With r²SCAN, we obtain for rhombohedral Hf5In2N3 (space group R-3m, #166) a volume per atom of 15.7 Å^3/atom.